Computed values

When C14H26N4 (space group #2) is calculated with hybrid DFT (HSE06), the theoretical band gap is 3.37 eV.
We ran hybrid DFT (HSE06) on RhCo3Ni2Ga6 (space group I4/mmm) (+3% biaxial strain in the (110) plane) and found that its theoretical band gap is 0.00 eV.
We ran hybrid DFT (HSE06) on MnCr3Se8 (space group #166) and found that its theoretical band gap is 0.00 eV.
When the (11-20) surface of Zr4Sb2AsP (space group P-3m1) (9.6 Å film) is calculated with HSEsol, the theoretical band gap is 0.00 eV.